Simulation summary

Task: estimate the r2SCAN+rVV10 result for C15H15F3N4O2 (P-1).
Answer: nearest-neighbour H–N distance 1.02 Å, nearest-neighbour C–H distance 1.08 Å, nearest-neighbour C–O distance 1.24 Å, nearest-neighbour C–F distance 1.34 Å and nearest-neighbour C–N distance 1.35 Å

Q: What does DFT (r2SCAN) give for elpasolite ErNaRb2F6?
A: The nearest-neighbour Er–F distance is 2.13 Å, the nearest-neighbour Na–F distance is 2.26 Å and the nearest-neighbour Rb–F distance is 3.10 Å.

Task: estimate the DFT (r2SCAN) result for Rh2MnK2S6 (C2/m).
Answer: nearest-neighbour Mn–S distance 2.37 Å, nearest-neighbour Rh–S distance 2.39 Å and nearest-neighbour K–S distance 3.14 Å

Q: What does DFT (r2SCAN) give for Ag6Zn3In (P21/m)?
A: The nearest-neighbour Ag–Zn distance is 2.66 Å, the Ag–Ag nearest-neighbor distance is 2.81 Å and the nearest-neighbour Ag–In distance is 2.89 Å.

Task: estimate the DFT (r2SCAN) result for ScZr2Au3 (Cmmm).
Answer: nearest-neighbour Sc–Au distance 2.82 Å and nearest-neighbour Zr–Au distance 2.82 Å

Task: estimate the r2SCAN+rVV10 result for α-BiI (C2/m).
Answer: Bi–Bi nearest-neighbor distance 3.03 Å and nearest-neighbour Bi–I distance 3.10 Å

Task: estimate the DFT (r2SCAN) result for SnZrSb (P4/nmm).
Answer: Sn–Sn nearest-neighbor distance 2.85 Å and nearest-neighbour Zr–Sb distance 3.03 Å

Q: What does r2SCAN+rVV10 give for C8H10K2N2Zn (C2/c)?
A: The nearest-neighbour N–H distance is 1.02 Å, the nearest-neighbour C–H distance is 1.07 Å, the C–C nearest-neighbor distance is 1.22 Å, the nearest-neighbour Zn–C distance is 2.01 Å and the nearest-neighbour K–C distance is 2.92 Å.

Q: What does DFT (r2SCAN) give for Sc7CCl12 (R3)?
A: The nearest-neighbour Sc–C distance is 2.25 Å and the nearest-neighbour Sc–Cl distance is 2.51 Å.

Q: What does DFT (r2SCAN) give for Ag4Sc2YSi4 (Immm)?
A: The Si–Si nearest-neighbor distance is 2.40 Å, the nearest-neighbour Ag–Si distance is 2.51 Å, the nearest-neighbour Sc–Si distance is 2.91 Å and the nearest-neighbour Y–Si distance is 3.05 Å.

Q: What does DFT (r2SCAN) give for Ca3SrSi2 (Pmc21)?
A: The nearest-neighbour Ca–Si distance is 2.97 Å and the nearest-neighbour Sr–Si distance is 3.23 Å.

Task: estimate the DFT (r2SCAN) result for Sr2Pt6SiB (R-3m).
Answer: nearest-neighbour Pt–B distance 2.13 Å, nearest-neighbour Pt–Si distance 2.47 Å and nearest-neighbour Sr–Pt distance 3.12 Å

Task: estimate the DFT (r2SCAN) result for ZnAuCu4 (P6/mmm).
Answer: Cu–Cu nearest-neighbor distance 2.41 Å and nearest-neighbour Au–Zn distance 2.57 Å

Task: estimate the r2SCAN+rVV10 result for K2Sc2PuS6 (C2/m).
Answer: nearest-neighbour Sc–S distance 2.59 Å, nearest-neighbour Pu–S distance 2.67 Å and nearest-neighbour K–S distance 3.14 Å

Task: estimate the r2SCAN+rVV10 result for C18H14N2O4Zn (C2/c).
Answer: nearest-neighbour H–C distance 1.08 Å, nearest-neighbour C–O distance 1.24 Å, nearest-neighbour N–C distance 1.34 Å, C–C nearest-neighbor distance 1.38 Å and nearest-neighbour Zn–O distance 1.95 Å

Q: What does DFT (r2SCAN) give for VYOSe2 (C2/m)?
A: The nearest-neighbour V–O distance is 2.00 Å, the nearest-neighbour Y–O distance is 2.26 Å and the nearest-neighbour V–Se distance is 2.53 Å.

Q: What does r2SCAN+rVV10 give for PbFCl-type CeOBr?
A: The nearest-neighbour Ce–O distance is 2.36 Å and the nearest-neighbour Ce–Br distance is 3.25 Å.

Task: estimate the r2SCAN+rVV10 result for C15H10ClN3O5 (P-1).
Answer: nearest-neighbour H–N distance 1.03 Å, nearest-neighbour C–H distance 1.08 Å, nearest-neighbour C–O distance 1.23 Å, nearest-neighbour O–N distance 1.23 Å, nearest-neighbour C–N distance 1.29 Å and C–C nearest-neighbor distance 1.37 Å

Q: What does DFT (r2SCAN) give for IrMg3H5 (C2)?
A: The nearest-neighbour Ir–H distance is 1.66 Å and the nearest-neighbour Mg–H distance is 1.90 Å.

Q: What does DFT (r2SCAN) give for Ga4PtPd3Y2 (P-4m2)?
A: The nearest-neighbour Pd–Ga distance is 2.44 Å, the nearest-neighbour Pt–Ga distance is 2.51 Å and the nearest-neighbour Y–Pd distance is 3.13 Å.

Task: estimate the DFT (r2SCAN) result for ZnIr2Y2 (C2/c).
Answer: Ir–Ir nearest-neighbor distance 2.55 Å, nearest-neighbour Ir–Zn distance 2.59 Å and nearest-neighbour Y–Ir distance 2.88 Å

Q: What does DFT (r2SCAN) give for BiInTi4N2 (P-6m2)?
A: The nearest-neighbour Ti–N distance is 2.11 Å, the nearest-neighbour Ti–Bi distance is 2.97 Å and the nearest-neighbour Ti–In distance is 3.02 Å.

Task: estimate the r2SCAN+U+rVV10 result for CrSbO2F6 (P-1).
Answer: nearest-neighbour Cr–O distance 1.68 Å, nearest-neighbour Cr–F distance 1.70 Å and nearest-neighbour Sb–F distance 1.86 Å

Q: What does r2SCAN+rVV10 give for VRb2TeSe2 (C2/m)?
A: The nearest-neighbour V–Se distance is 2.27 Å, the nearest-neighbour V–Te distance is 2.50 Å and the nearest-neighbour Rb–Se distance is 3.40 Å.

Task: estimate the DFT (r2SCAN) result for Mg2NaKP2 (P4mm).
Answer: nearest-neighbour Mg–P distance 2.61 Å, nearest-neighbour K–P distance 3.18 Å and nearest-neighbour Na–P distance 3.28 Å

Task: estimate the DFT (r2SCAN) result for AuGe5Se4 (I4/mmm).
Answer: nearest-neighbour Au–Ge distance 2.65 Å and nearest-neighbour Ge–Se distance 2.73 Å

Task: estimate the DFT (r2SCAN) result for Co2CaGeC (Cmcm).
Answer: nearest-neighbour Co–C distance 1.71 Å, nearest-neighbour Co–Ge distance 2.39 Å and nearest-neighbour Ca–C distance 2.62 Å

Task: estimate the r2SCAN+rVV10 result for V2PtTe6 (C2/m).
Answer: nearest-neighbour V–Te distance 2.65 Å and nearest-neighbour Pt–Te distance 2.68 Å

Task: estimate the r2SCAN+rVV10 result for SnNaCsBr6 (P312).
Answer: nearest-neighbour Sn–Br distance 2.63 Å, nearest-neighbour Na–Br distance 2.91 Å and nearest-neighbour Cs–Br distance 3.56 Å

Task: estimate the DFT (r2SCAN) result for Mn6CN (R-3).
Answer: nearest-neighbour Mn–C distance 2.00 Å and nearest-neighbour Mn–N distance 2.00 Å

Q: What does DFT (r2SCAN) give for InZn2Hf2 (P4/mbm)?
A: The Zn–Zn nearest-neighbor distance is 2.47 Å, the nearest-neighbour Hf–Zn distance is 2.72 Å and the nearest-neighbour Zn–In distance is 2.94 Å.

Q: What does r2SCAN+rVV10 give for CuLaBaTe3 (Cmcm)?
A: The nearest-neighbour Cu–Te distance is 2.65 Å, the nearest-neighbour La–Te distance is 3.14 Å and the nearest-neighbour Ba–Te distance is 3.47 Å.